DFT results

With PBEsol, we obtain for LuSiO (space group #166) an extinction coefficient at 193 nm of 1.920.